Computed values

crystal  space group  case  functional  remark  result
GdFe2AsN  Cmcm  -  DFT (r2SCAN)  -  average Bader volume of Gd 15.7 Å³; average Bader volume of Fe 11.6 Å³; average Bader volume of As 19.4 Å³; average Bader volume of N 13.1 Å³
Nb2MoRu  P4/mmm  -  DFT (LDA)  -  volume per atom 15.5 Å3/atom
Cu3VTe3S  R3m  electrons  r2SCAN + SOC  The undoped crystal's own electrons and holes change the coefficient by 10 μV/K or more up to 10¹⁹ per cm³ at 600 K and up to 10²⁰ at 900 K, and the second set's often at heavier doping and lower temperature too. Those values, of which some even have their sign reversed, hang on the gap, and on giving electrons and holes the same relaxation time. r2SCAN usually makes a gap too narrow. HSE06 gives these bands a gap of 0.99 eV  largest ratio of power factor to scattering time at room temperature 17 ×10¹⁰ W/(m K² s); largest ratio of power factor to scattering time at 600 K 32 ×10¹⁰ W/(m K² s); largest ratio of power factor to scattering time at 900 K 40 ×10¹⁰ W/(m K² s)
Sc3GaN4  Pmmn  -  DFT (r2SCAN)  -  volume per atom 10.9 Å3/atom
Ca3Au2Zn3  Cmcm  -  DFT (r2SCAN)  -  volume per atom 22.4 Å3/atom
HfTiO4(100) surface  Cmmm  outermost layer O, subsurface HfTiO2, from the bulk band edges  DFT (r2SCAN)  -  VBM depth below vacuum 7.90 eV
Sr5In  Cmcm  -  DFT (r2SCAN)  -  incompressibility 15 GPa
Mg3Pt12Ga  P4/mmm  -  DFT (r2SCAN)  -  average imaginary part of the interband relative permittivity (800–2500 nm) 42